[r²SCAN] SrNi4Zn8 (space group I4/mmm), neutral vacancy on the nickel sublattice, Ni-rich chemical potentials: E_f (unrelaxed) = 1.51 eV, change in total magnetic moment = 0.0 μB